[r²SCAN] zavaritskite (bismuth oxyfluoride): net magnetic moment = 0.00 μB per formula unit
[BEEF-vdW] Al2Co7 (space group P-3m1) (remark: another spin order may be lower): net magnetic moment = 9.75 μB per formula unit